Computed values

We ran r²SCAN+rVV10 on the V_P^× defect in MnPS3 (manganese phosphorus trisulfide) (space group #12) (under phosphorus-rich conditions) and found that its formation enthalpy is 2.53 eV.
We ran r2SCAN meta-GGA on the Ba-Mg-Sn compound BaMg2Sn2 (space group #129) and found that its width of the hyperbolic energy window is 0.24 eV, its CIELAB chroma is 1, its L* is 77, its CIE a* is -1, its CIELAB b* is 0.0 and its lowest plasma energy ħω_p over all polarisations is 0.63 eV.
We ran r2SCAN meta-GGA on the Cr-Ni-Rh compound Cr2Ni3Rh3 (space group #47) and found that its chromium site moment is 2.66 μ_B.
When the sodium silver plutonium chloride NaAgPuCl5 (space group #15) is calculated with r²SCAN+U, the Ag 4d orbital occupancy per atom is 9.9, the band center ε_4d − E_VBM of occupied Ag states is -2.05 eV, the Pu 6d orbital occupancy per atom is 1.8, the Pu 5f orbital occupancy per atom is 5.2, the band center ε_5f − E_VBM of occupied Pu states is -0.62 eV and the Cl 3p orbital occupancy per atom is 5.5.
When the Tm-Ag-Sn compound TmAgSn (space group #189) is calculated with r2SCAN meta-GGA, the Tm 5d orbital occupancy per atom is 2.1, the centroid of the occupied Tm 5d PDOS (E_F = 0) is -2.50 eV, the Ag 4d orbital occupancy per atom is 9.8, the centroid of the occupied Ag 4d PDOS (E_F = 0) is -5.34 eV, the Sn 5s orbital occupancy per atom is 1.4 and the centroid of the occupied Sn 5s PDOS (E_F = 0) is -8.07 eV.
When the Ba-Ga-Sn compound Ba2GaSn2 (space group #12) is calculated with r2SCAN meta-GGA, the unscreened Drude plasma energy is 1.56 eV, the minimum Drude plasma frequency over polarization directions is 1.15 eV, the ħω of the lowest plasmon is 10.47 eV, the solar-weighted absorptance of an optically thick sample is 52 %, the daylight transmission at 10 nm thickness is 22 % and the energy width ΔE of the hyperbolic window is 0.00 eV.
When the V_N defect in calcium gallium nitride Ca3Ga2N4 (space group #15) (8f site, fractional coordinates 0.12, 0.33, 0.02) is calculated with HSE06 hybrid DFT (remark: further charges may be stable), the (+3/+2) defect level above the top of the valence band is 0.20 eV, the (+3/+2) defect level below the bottom of the conduction band is 2.98 eV, the (+2/+1) defect level above the top of the valence band is 0.51 eV, the (+2/+1) defect level below the bottom of the conduction band is 2.67 eV, the (+1/-1) defect level above the top of the valence band is 2.55 eV and the (+1/-1) defect level below the bottom of the conduction band is 0.63 eV.
When Zr4C2BiAs (space group #187) is calculated with r2SCAN meta-GGA, the calculated band gap with SOC is 0.00 eV.
We ran HSE06 hybrid DFT on Sr2H3Cl (space group #164) and found that its calculated energy band gap is 2.98 eV.
When the rubidium potassium osmium chloride RbKOsCl6 (space group #149) is calculated with r²SCAN+rVV10, the energy above the hull (EAH) is 114 meV/atom, the atomisation energy per atom is 3.41 eV/atom, the density ρ is 3.04 g cm⁻³ and the SOC-corrected formation energy is -1.394 eV/atom.
We ran r2SCAN meta-GGA on NaCl-type scandium phosphide and found that its λ × mean-squared phonon energy from r2SCAN (SOC correction included, if any) is 131 meV² and its logarithmic average phonon frequency ω_log in r2SCAN, including any spin-orbit correction is 31.8 meV.
When the Ca-Au compound Ca2Au3 (space group #63) is calculated with r2SCAN meta-GGA, the Re(ε) at 633 nm is -6.9 and the imaginary permittivity ε″ at 633 nm is 11.
When C18H12Br2F4N2 (space group P-1) is calculated with r²SCAN+rVV10 shifted to the HSE06 gap, the long-wavelength refractive index is 1.78, the electronic dielectric constant is 3.17, the index of refraction at 589 nm is 1.83, the zero-frequency electronic birefringence Δn(0) is 0.444, the optical anisotropy Δn (589 nm) is 0.504 and the Abbe coefficient is 19.
We ran HSE06 hybrid DFT on clinopyroxene CaNiGe2O6 and found that its calculated E_g^dir is 4.41 eV, its density ρ is 4.76 g cm⁻³ and its E_compound − E_competing phases is 4 meV/atom.
We ran GGA-PBEsol on the calcium zinc oxide CaZn7O8 (space group #156) (remark: doubtful) and found that its mean electronic dielectric constant ε_∞ is 4.971 and its orientationally averaged refractive index in the long-wavelength limit is 2.229.
We ran r2SCAN meta-GGA on YScO2S (space group P4mm) and found that its highest polar longitudinal optical phonon frequency is 652 cm-1.
When the barium platinum arsenide Ba8PtAs2 (space group #12) is calculated with r2SCAN meta-GGA, the total DOS at the Fermi energy calculated with SOC is 0.68 per eV per atom.
We ran r2SCAN meta-GGA on the (113) surface of Ga2SnTe (space group P-4m2) and found that its specific surface energy is 0.52 J m-2.
We ran r2SCAN meta-GGA on an isolated As impurity in Pu2C3-type yttrium sesquicarbide (remark: it replaces C) and found that its dissolution energy at saturation is 3.27 eV, its misfit volume ΔV is 12.2 Å³ per solute atom and its maximum binding energy between the solute and a neighbouring vacancy is 3.61 eV.
We ran r²SCAN with HSE06 band edges on the F_S defect in bismuth gallium sulfide BiGa2S4 (space group #126) (at the defect's most favorable μ limit) (remark: further charges may be stable) and found that its E_form at the VBM (q = +1) is -0.71 eV, its E_form at the VBM (q = 0) is 1.65 eV and its E_form at the VBM (q = -1) is 3.55 eV.
We ran r2SCAN meta-GGA on Pd5Ag2Bi (space group I4/mmm) and found that its shear modulus μ is 37.9 GPa, its E-modulus is 104 GPa, its Poisson coefficient is 0.38, its density ρ is 12 g cm⁻³, its hydrostatic bulk modulus is 141 GPa and its universal anisotropy is 0.91.
When the C_O defect in ZnSO4 (zinc sulfate) (space group #62) (on the 8d position, fractional coordinates 0.12, 0.07, 0.33) is calculated with r²SCAN with HSE06 band edges (remark: further charges may be stable; By its imaginary polar vibration the perfect crystal would distort at 0 K, and these numbers are for the undistorted form), the (+2/+1) defect level above the top of the valence band is 2.80 eV, the (+2/+1) defect level below the bottom of the conduction band is 3.43 eV, the (+1/0) defect level above the top of the valence band is 3.18 eV and the donor ionization energy (+1/0) is 3.05 eV.
We ran r2SCAN meta-GGA on the Pd-Au-Sn compound Pd12Au3Sn (space group #123) and found that its ρλ along the worst axis is 11.9 ×10⁻¹⁶ Ω m².
When the Y-Mg-Pt-Al compound YMg2Pt4Al (space group #166) is calculated with r2SCAN meta-GGA, the nearest-neighbour Pt–Al distance is 2.48 angstrom, the nearest-neighbour Mg–Pt distance is 2.65 angstrom and the nearest-neighbour Y–Pt distance is 2.96 angstrom.
We ran r²SCAN+rVV10 on the indium tin telluride In2SnTe (space group #129) and found that its E_form is -0.03 eV/atom.
When Ba8MgIn2 (space group Immm) is calculated with r2SCAN meta-GGA, the mean atoms-in-molecules (AIM) basin volume for Ba is 40.2 Å3, the mean atoms-in-molecules (AIM) basin volume for Mg is 65.2 Å3 and the mean atoms-in-molecules (AIM) basin volume for In is 65.1 Å3.
We ran r²SCAN+rVV10 on amorphous Ge26Te50Se24 (remark: a learned potential made the glass) and found that its density ρ is 5.00 g cm⁻³.
We ran r2SCAN meta-GGA on TiTaW6 (space group P4/mmm) and found that its mean Bader effective charge Q_B of Ti is 1.24 e, its mean Bader effective charge Q_B of Ta is 0.76 e and its mean Bader effective charge Q_B of W is -0.33 e.
We ran r²SCAN+U on the lanthanum manganese gallium oxide LaMn3Ga4O12 (space group #204) and found that its Ga quadrupolar asymmetry parameter η_Q is 0.00, its abs(C_Q) for Ga is 0.581 MHz, its highest zero-field quadrupole resonance frequency of the Ga nuclei is 0.290 MHz, its electric field gradient V_zz at O is -6.46 ×10²¹ V/m², its O quadrupolar asymmetry parameter η_Q is 0.21 and its abs(C_Q) for O is 4.00 MHz.
We ran r²SCAN+rVV10 on the strontium chromium arsenide Sr3CrAs3 (space group #64) and found that its Cr 3d orbital occupancy per atom is 4.9, its band center ε_3d − E_VBM of occupied Cr states is -2.08 eV, its As 4s orbital occupancy per atom is 1.7, its band center ε_4s − E_VBM of occupied As states is -10.05 eV, its As 4p orbital occupancy per atom is 4.6 and its band center ε_4p − E_VBM of occupied As states is -1.93 eV.
We ran r2SCAN meta-GGA on the V-Re compound VRe (space group #74) (fixed VCr cell) and found that its v_t (polycrystal) is 3.639 km s⁻¹ and its Debye temperature Θ_D from the average sound velocity is 526.5 K.
When the (1 1 0) facet of europium aluminum phosphide Eu3Al2P4 (space group #15) (outermost layer AlP, subsurface Eu) is calculated with r2SCAN meta-GGA, the outward shift δz of outer Al atoms with respect to mid-slab is -0.44 angstrom and the outward shift δz of outer P atoms with respect to mid-slab is 0.16 angstrom.